## YSc2GaN4 in Cmmm, -0.8% biaxial strain in the (001) plane
DFT (PBEsol) results
frequency of the lowest Γ-point optical mode (negative values denote imaginary frequencies): 79.72 cm⁻¹

## Sr2CaCd2Sb2F4 in I4/mmm
an estimate of the branch point (r²SCAN+rVV10) results
branch-point energy relative to the valence band maximum: -0.89 eV

## Sc2MoZn5 in I4mm
hybrid DFT (HSE06) results
remark: doubtful: it includes the strain energy of another functional's geometry
formation energy from the elements: -0.11 eV per atom

## Pb2Bi2Te2Se3 in P-3m1, start: HSE06
G0W0 from HSE06 with spin-orbit coupling results
classification margin from one-shot GW: 0.24 eV
E_inv (G0W0, negative for inverted bands): -0.24 eV

## Mn5Co6Ga in P-3m1
DFT (r2SCAN) results
mass density: 8.30 g/cc
E_hull (compound itself excluded from the hull): 48 meV per atom
crystal binding energy relative to isolated atoms: 4.10 eV per atom
density of states at the Fermi level: 0.63 per eV per atom

## ordered ZnSn0.5Ge0.5P2 in I-4
DFT (PBEsol) results
Γ-point frequency of the computational cell's topmost phonon branch: 367.4 cm⁻¹

## BaSrB2Se5 in P1
MACE-MPA-0 (machine-learned potential) results
formation energy from the elements: -0.95 eV per atom

## K3CePa2Te6 in C2/m
r²SCAN+rVV10 results
crystal binding energy relative to isolated atoms: 4.29 eV per atom
mass density: 5.64 g/cc
heat of formation with spin-orbit effects included: -1.290 eV per atom

## Sr2PaS4 in Pbam
r²SCAN+rVV10 results
largest spin magnetic moment in an atom-centered sphere: 0.92 μ_B

## Na3Sc2TiSe6 in P-3m1
DFT (r2SCAN) results
formation energy from the elements: -1.69 eV per atom

## Ta7Mo in C2/m
DFT (r2SCAN) results
mean atoms-in-molecules (AIM) basin volume for Ta: 17.6 Å³
mean atoms-in-molecules (AIM) basin volume for Mo: 18.5 Å³

## Na4CdGe2Se6 in C2
DFT (r2SCAN) results
energy separation between the two highest valence bands: 0.01 eV

## Ba2BiAs2 in Cmmm
r²SCAN+rVV10 results
number of 5p electrons per barium atom in filled states: 6.0
occupied Ba 5p band center relative to the Fermi level: -13.85 eV
number of 6s electrons per bismuth atom in filled states: 1.9
occupied Bi 6s band center relative to the Fermi level: -10.39 eV
number of 6p electrons per bismuth atom in filled states: 4.1
occupied Bi 6p band center relative to the Fermi level: -1.82 eV

## Hg3HfSe2Cl6 in P-3m1
r²SCAN+rVV10 results
energy separation between the two highest valence bands: 0.00 eV

## TiCu4Al3 in I4/mmm
DFT (PBEsol) results
volume per atom: 13.1 A^3/atom

## 1L-ZrS2 supported on RhTe2
r²SCAN+rVV10 with HSE06 band edges results
remark: this method failed a lab check: a barrier's change between two contacts, against spectra
n-SBH: 0.316 eV
p-SBH: 1.67 eV

## Ca6S5Se in C2/m, external pressure of 2 GPa
PET-OMAD-S (machine-learned potential) results
volume per atom: 22.1 A^3/atom

## La4Sn2Sb in I-42d
DFT (r2SCAN) results
formation energy from the elements: -1.06 eV per atom

## Ag2AlAsS4 in P1
r²SCAN shifted to the HSE06 gap results
calculated onset energy in excess of the band gap Eg: 0.43 eV
threshold energy for direct absorption of 10 per micrometer: 2.87 eV
direct-transition absorption coefficient α(589 nm): 0.00 per μm
limiting efficiency of a 0.5-micrometre-thick solar cell based on the direct absorption spectrum: 6.2 %

## Sn3Ge4(100) surface in C2/m, slab thickness 14.1 Å, H-passivated
hybrid DFT (HSE06) results
CBM depth below vacuum: 4.07 eV

## K3Cu2O4 in Cmcm, T/K = 300
DFT (r2SCAN) results
κL,a: 2.4 W/m·K
lattice contribution to the b-axis thermal conductivity: 1.6 W/m·K
κ_lat (c axis): 3.6 W/m·K

## cubic KMgH3(100)/cubic LiF(100) heterostructure
r²SCAN+rVV10 with HSE06 band edges results
valence band offset Ev(KMgH3) − Ev(LiF): 4.56 eV
conduction band offset Ec(KMgH3) − Ec(LiF): -3.68 eV

## Zr3IrCu2 in Cmmm
DFT (r2SCAN) results
real part of the dielectric function at 633 nm: -7.7
imaginary permittivity ε″ at 633 nm: 16

## SrAu2SnSe4 in I222, holes
r²SCAN+SOC results
remark: The undoped crystal's own electrons and holes change the coefficient by 10 μV/K or more up to 10¹⁸ per cm³ at 900 K, and the second set's often at heavier doping and lower temperature too. Those values hang on the gap, and on giving electrons and holes the same relaxation time. r2SCAN usually makes a gap too narrow. HSE06 gives these bands a gap of 1.28 eV
600 K Seebeck coefficient when doped to 1e+18 carriers per cubic centimeter: 540 μV K⁻¹
600 K Seebeck coefficient when doped to 1e+19 carriers per cubic centimeter: 343 μV K⁻¹
600 K Seebeck coefficient when doped to 1e+20 carriers per cubic centimeter: 157 μV K⁻¹
600 K Seebeck coefficient when doped to 1e+21 carriers per cubic centimeter: 35 μV K⁻¹

## BaErAgSe3 in Cmcm
r²SCAN+rVV10 results
mass density: 6.84 g/cc
E_hull (compound itself excluded from the hull): -19 meV per atom

## CaNb2S4 in Pbcm
DFT (r2SCAN) results
avg. Bader charge (Ca): 1.52 e
avg. Bader charge (Nb): 1.53 e
avg. Bader charge (S): -1.14 e

## BaCu2S2(103) surface in I4/mmm, terminated by Cu over S
DFT (r2SCAN) results
surface formation energy: 0.45 J/m2

## TbNi(SO4)(OH)3 in Pnma
r²SCAN+U and HSE06 results
static dielectric constant ε0: 8.0

## YLuN2 in P-3m1, external pressure of 4 GPa
MACE-MPA-0 (machine-learned potential) results
volume per atom: 13.8 A^3/atom

## BaSc2Te4 in Pnma, interstitial Sc, in the growth that favours it most
r²SCAN+rVV10 with HSE06 band edges results
remark: further charges may be stable
E_form (EF at midgap): 1.16 eV

## CaZn2Ga3 in P6/mmm
DFT (PBEsol) results
frequency of the lowest Γ-point optical mode (negative values denote imaginary frequencies): 33.95 cm⁻¹

## BaScMg2 in P4/mmm
DFT (r2SCAN) results
total magnetic moment per atom: 0.08 Bohr magnetons per atom